| formula | space group | system | functional | result | experimental value |
|---|---|---|---|---|---|
| SrCaTl14 | P4/mmm | - | PBEsol, quasi-harmonic to first order, at constant pressure, with the electrons' part, if any | C$_{p}$ at 300 K (PBEsol) 432 J/(mol K) | - |
| GeOs2Se2S | P21 | element: Ge | a learned potential, harmonic, at constant volume, on a structure that the potential relaxed and DFT didn't | harmonic vibrational heat capacity at T = 298 K using a machine-learning force field (MLFF) 135.0 J/(mol K) | - |
| NiC6Bi2 | R-3m | - | PET-MAD, harmonic (on a structure that the potential relaxed and DFT didn't) | ω$_{upper}$/ω$_{lower}$ of the lowest phonon gap (MLIP, 1 if none) 1; ZPE (MLIP) 122.4 meV per atom; S$_{vib}$ (298 K, MLIP) 173.7 J/(mol K); harmonic vibrational heat capacity at T = 298 K using a machine-learning force field (MLFF) 122.4 J/(mol K) | - |
| orthorhombic selenium dioxide (SeO2) | Cmce | - | a learned potential, harmonic, on a structure that the potential relaxed and DFT didn't | ω$_{upper}$/ω$_{lower}$ of the lowest phonon gap (MLIP, 1 if none) 1.42; ZPE (MLIP) 70.1 meV per atom; S$_{vib}$ (298 K, MLIP) 67.5 J/(mol K) | SeO2 (P42/mbc): standard entropy = 15.94 cal/(mol K) (298 K) |